r²SCAN+rVV10 gives C₁₂H₂₂F₃OP (Cc) a hole eff. mass (8° from bc-plane normal) of 10 m₀ and a valence-band hole effective mass at an angle of 8° to c of 19 m₀.
mBJ gives ordered Mg₀.₅Cd₀.₅GeAs₂ (I4̄) a hole effective mass m_h* harmonically averaged over directions of 0.210 m₀.
WC gives hexagonal diamond Si (P6₃/mmc) (uniaxially strained by +1% along [0001]) a lowest optical phonon frequency at Γ (imaginary shown as negative) of 97.20 cm-1.
r²SCAN+rVV10 predicts that Cs₂MnTiTe₄ (Fddd) has a magnitude of the Mn spin magnetic moment with spin-orbit coupling of 4.24 Bohr magnetons, a magnitude of the Ti spin magnetic moment with spin-orbit coupling of 0.28 Bohr magnetons and a total spin moment M_spin with spin–orbit coupling (SOC) of 5.00 μB per formula unit.
LDA gives a (112̄0) slab of ordered Ca₂AgIn₀.₅Ga₀.₅ (R3̄m) (slab thickness = 13.0 Å) a near-Fermi-level density of states (DOS, window half-width ≈ 0.2 eV) of 0.675 states/eV per atom.
HSE06 predicts that RbAgLaCl₅ (C2/c) has a calculated energy band gap of 4.97 eV.
r²SCAN+rVV10 gives P3121 GeO2(10-11) on Fm-3m LuN(100) a shortest interfacial contact distance of 1.90 Å.
r2SCAN gives Hf₃CuAu₂Al₃ (P6̄2m) an incompressibility of 149 GPa.
r²SCAN+rVV10 gives Fm-3m Ir(111) on Fm-3m NdSb(100) a work of separation of 2.63 J/m^2, a shortest interfacial contact distance of 2.68 Å and a contact potential difference (CPD) of 1.66 eV.
PET-OMat-S (machine-learned potential) predicts that RuAgCo₂Al₄ (I4/mmm) has an elastic stiffness coefficient c44 of 104.0 GPa, a polycrystalline Poisson's ratio ν (Hill average) of 0.283, a longitudinal sound speed in the polycrystalline material of 6.237 km/s, an aggregate shear-wave velocity V_S of 3.433 km/s and an elastic-constant Debye temperature T_D of 482.4 K.
r²SCAN+rVV10 with HSE06 band edges gives I-42d ZnSiAs2(100) on F-43m GaP(100), fit 2 (remark: not checked against measurements) a valence band step from GaP to ZnSiAs₂ of 0.38 eV and a conduction band step from GaP to ZnSiAs₂ of -0.14 eV.
r2SCAN gives Zr₄FeNiAs₂ (Pm) a minimum Ni–As interatomic distance of 2.41 Å, a minimum Fe–As interatomic distance of 2.48 Å, a minimum Zr–Fe interatomic distance of 2.67 Å and a minimum Zr–Ni interatomic distance of 2.69 Å.